compound; space group; theory; result
FePd2; I4/mmm, No. 139; DFT (r2SCAN); "unit cell volume 84.90 Å³; number of atoms in the cell 6; volume per atom 14.15 Å³"
LiBa2AuSb2; P-6m2; r2SCAN+rVV10; "cell volume 185.8 Å³; number of atoms in the cell 6; volume per atom 30.97 Å³"
Ti5GaSb2; I4/mcm, No. 140; DFT (PBEsol); "unit cell volume 549.0 Å³; number of atoms in the cell 32"
WMo3N4; Fmm2, No. 42; DFT (PBEsol); "volume of the conventional unit cell 319.0 Å³; number of formula units Z 4"
KNbO3; Pm-3m; PET-OMAD-S (machine-learned potential); "volume of the unit cell 63.43 Å³; number of formula units Z 1"
LiAgFeNi3O8; R3m, No. 160; PET-OMat-S (machine-learned potential); unit cell volume (hexagonal axes, 42 atoms) 454.9 Å³
Cs2TeO3; P321, No. 150; hybrid DFT (HSE06); "cell volume 327.5 Å³; number of formula units Z 2"
Al2GaBAs4; Pmm2, No. 25; hybrid DFT (HSE06); "conventional cell volume 163.0 Å³; number of atoms in the cell 8"